DFT (r2SCAN) gives NaAcTc2O8 in I-4 a mean atomic volume of 15 A^3/atom.
r2SCAN+rVV10 gives β-MgCl2 in P-3m1 a highest phonon frequency ω$_{max}$ of 402 1/cm, a frequency of the uppermost LO branch as q → 0 of 401 1/cm, a phonon band center of 205 1/cm, a Debye temperature from the mean phonon frequency of 394 K, a widest phononic band gap of 0 1/cm and a vibrational zero-point energy of 38.2 meV per atom.
DFT (r2SCAN) predicts that CuRhZn$_2$ in Fm-3m (remark: elastically unstable) has a C$_{11}$ of 149 GPa, a C$_{12}$ of 174 GPa and a C$_{44}$ of 97.3 GPa.
hybrid DFT (HSE06) gives the (110) surface of Al5O6(BO3) in Cmc21 (ending in B over O, from the bulk band edges) a surface electron affinity (EA) of 2.4 eV.
r2SCAN+rVV10 gives H$_2$IRb$_3$ in P-3m1 an in-plane electron effective mass m*$_{ab}$ of 0.60 mₑ and an electron effective mass along c of 0.43 mₑ.
r2SCAN+rVV10 and r2SCAN predicts that GaSe (gallium selenide) in C2/m has a frequency ω of the strongest infrared-active mode of 206 1/cm, an absolute infrared intensity of the most intense band of 110 km/mol, a total IR intensity of 295 km/mol and a largest ω$_{LO}$ among the polar modes of 295 1/cm.
DFT (r2SCAN) predicts that AlLaZn$_2$ in Cmcm has a reflectance at 450 nm of 64 %, a reflectance at 550 nm of 62 %, a reflectance at 633 nm of 62 % and a reflectance at 650 nm of 62 %.
DFT (r2SCAN) predicts that Ba2ZnSe2F2 in P-4m2 has an in-plane electron effective mass m*$_{ab}$ of 0.27 mₑ and an electron effective mass along c of 0.74 mₑ.
DFT (r2SCAN) predicts that Hf5CrRu4 in Pmma has a magnetic moment of 0.0 μB/atom.
DFT (r2SCAN) gives MgY$_6$Zn$_2$ in Immm a mean Bader charge on yttrium atoms of 0.94 e, a mean Bader charge on magnesium atoms of -1.66 e and a mean Bader charge on zinc atoms of -1.99 e.
DFT (r2SCAN) predicts that Ba$_3$Cu$_2$Ho$_2$O$_{10}$Pt in C2/m (600 K) has a 50% quantile of the κ$_L$-weighted phonon frequency distribution of 48 1/cm and a 90% quantile of the κ$_L$-weighted phonon frequency distribution of 193 1/cm.
r2SCAN+rVV10 gives ordered TlIn$_{0.5}$Ga$_{0.5}$Br$_3$ in R-3 an energy above the ground-state hull of 76 meV per atom, an energy of cohesion of 2.80 eV per atom, a crystal density of 5.44 g/cm^3 and an E$_{form}$ (SOC) of -0.832 eV per atom.
DFT (r2SCAN) gives Ba$_4$Cu$_3$O$_9$Sn in Pm-3n a θ$_{CW}$ of -288 K.
DFT (r2SCAN) predicts that YPd2In2 in P21/m has an imaginary part of the interband dielectric function at 3 eV of 13 and an imaginary part of the interband dielectric function at 5 eV of 6.8.
DFT (r2SCAN) gives monoclinic lanthanum niobate (at the r2SCAN+rVV10 geometry) (remark: of the electrons alone, at long wavelengths) a refractive index (RI) of 2.12 and a birefringence of 0.101. Experimentally, it has a refractive index of 2.077 (fergusonite, single crystal, least principal value).
DFT (r2SCAN) gives AlGa$_2$Sr in Pnma (remark: metallic, and in good metals electrons carry most of the heat) a Pugh ratio (K/G) of 1.32, a speed of longitudinal sound waves of 4.94 km/s, a sound velocity v$_T$ (shear mode) of 3.03 km/s, a mean sound velocity v$_m$ of 3.35 km/s, a characteristic Debye temperature Θ of 351 K and an amorphous limit of the lattice thermal conductivity of 0.76 W m-1 K-1.